formula  space group  method  remark  result
Sr2Y2RhPd3  Pmm2, #25  r²SCAN  -  unit cell volume 195.6 Å³; number of atoms in the cell 8; volume per atom 24.45 Å³
LiPd2Sb  Fm-3m  GGA-PBE  -  unit cell volume (Z = 4) 258.3 Å³
Cs2CaCdSb2  P-4m2, #115  PET-OMAD-S (machine-learned potential)  -  unit cell volume 226.0 Å³; number of atoms in the cell 6; volume per atom 37.66 Å³
Sr2Zn5Ge3  Ibam  r²SCAN  -  unit cell volume 797.2 Å³; number of atoms in the cell 40
Zn4S2SeTe  C2, #5  GGA-PBEsol  doubtful: it relaxed to a cell whose proportions differ from the given one's by over 8%  unit cell volume 351.8 Å³; number of formula units Z 2
YAlO3  I4/mcm, #140  MACE-MPA-0 (machine-learned potential)  -  unit cell volume (Z = 4) 206.5 Å³
In4Se3S  P3m1  PBE+D3(BJ)  -  unit cell volume 229.6 Å³; number of formula units Z 1
InGaAl2P4  Cm  PET-MAD-S 1.6 (machine-learned potential)  -  unit cell volume (16 atoms) 346.5 Å³
KNbS2  P-6m2, #187  vdW-DF-C09  -  unit cell volume 78.31 Å³; number of formula units Z 1; volume per atom 19.58 Å³
NdZrSb  I4/mmm, #139  r²SCAN+rVV10  -  unit cell volume 320.0 Å³; number of formula units Z 4
scheelite-type AgTcO4  I41/a  r²SCAN  -  unit cell volume 324.5 Å³; number of atoms in the cell 24
In3AlP4  R3m, #160  PET-OMAD-S (machine-learned potential)  -  unit cell volume (hexagonal axes) 578.3 Å³; number of formula units Z 3
HgSnSeTe  P-6m2, #187  rev-vdW-DF2  -  unit cell volume 255.9 Å³; number of atoms in the cell 8
K2LiInCl6  P4/mmm  PET-OMat-S (machine-learned potential)  -  unit cell volume 282.8 Å³; number of formula units Z 1
ordered TlI0.5Cl0.5  Pm, #6  optB88-vdW  -  unit cell volume 143.5 Å³; number of atoms in the cell 4
Pb2BiTaO6  P4/mmm, #123  r²SCAN  -  unit cell volume 152.6 Å³; number of formula units Z 1
Ta2MnFeRu4  I4/mmm, #139  GAM  -  unit cell volume 237.7 Å³; number of formula units Z 2
Y3Ni2RhAs3  Cmcm, #63  r²SCAN  -  unit cell volume 671.8 Å³; number of formula units Z 4
Pt2SeS  P4/mmm  GGA-PBEsol  -  unit cell volume (4 atoms) 66.45 Å³; volume per atom 16.61 Å³
IBrCl2  P-1, #2  rVV10  -  unit cell volume 251.0 Å³; number of formula units Z 2; volume per atom 31.38 Å³
BaSrTi2O6  Pmm2  rigid-ion Morse (force field)  doubtful  unit cell volume (10 atoms) 124.5 Å³
ZrTi2Se6  R-3, #148  r²SCAN+D3(BJ)  -  unit cell volume (hexagonal axes, 27 atoms) 623.1 Å³
Mg3Ni2Cu  Cmmm  EAM (force field)  -  unit cell volume 202.6 Å³; number of formula units Z 2
HfGe2SSe5  Cm, #8  rev-vdW-DF2  -  unit cell volume (Z = 2) 425.5 Å³